Computed values

OsNiTa2 (Fm-3m, #225); r²SCAN; D_calc: 16.62 g/cm3; cohesive energy Ec: 7.39 eV per atom; total DOS at the Fermi energy: 0.64 per eV per atom